Calculations on HfN in P6̄2m with AM05 yield a conventional cell volume (Z = 3) of 74.93 Å³. Calculations on Hf6Ge in Pbcm with r²SCAN yield a unit-cell volume (Z = 4) of 605.1 Å³.